BaMoS4 (I4_1/a)
functional: r2SCAN meta-GGA
cell volume V (24 atoms): 687.4 Å³
volume per atom: 28.64 Å³

Ca2Zn2P2Te (P6_3/mmc)
functional: r2SCAN+rVV10
cell volume V: 311.1 Å³
number of atoms in the cell: 14

Y3Fe6Si2 (Im-3m)
functional: DFT (PBE)
cell volume V: 688.2 Å³
number of atoms in the cell: 44
volume per atom: 15.64 Å³

CaY2Au2CuIn3 (Amm2)
functional: PET-OMat-S (machine-learned potential)
cell volume V (18 atoms): 408.2 Å³

CuAg2O (C2/m)
functional: DFT (PBEsol)
cell volume V: 213.4 Å³
number of formula units Z: 4

lithium magnesium nitride (P4/nmm)
functional: r2SCAN+rVV10
cell volume V (6 atoms): 65.16 Å³
volume per atom: 10.86 Å³

rhombohedral lanthanum cobaltate
functional: r2SCAN+rVV10
cell volume V (hexagonal axes, 30 atoms): 327.2 Å³
volume per atom: 10.91 Å³

Rh6As3P (Fmm2)
functional: DFT (PBEsol)
cell volume V: 590.2 Å³
number of atoms in the cell: 40

Rb6Fe6SnSi17O48 (P1)
functional: r2SCAN+U
cell volume V (Z = 1): 1185 Å³

Cd2HgZnS4 (P3m1)
functional: DFT (PBE)
cell volume V: 198.4 Å³
number of atoms in the cell: 8

Be2ZnSe3 (Cc)
functional: r2SCAN meta-GGA
cell volume V (Z = 4): 453.4 Å³
volume per atom: 18.89 Å³

Th3Ge2 (P4/mbm)
functional: r2SCAN meta-GGA
cell volume V: 266.2 Å³
number of formula units Z: 2